Computed values

Formula	Space group	Functional	Result
Rh$_{2}$CoTi$_{3}$	No. 123	PET-OMat-S (machine-learned potential)	cell volume V 86.31 Å³; number of formula units Z 1; volume per atom 14.39 Å³
Pd$_{4}$Ir$_{4}$Ge$_{3}$Si$_{5}$	No. 6	r2SCAN	cell volume (16 atoms) 240.3 Å³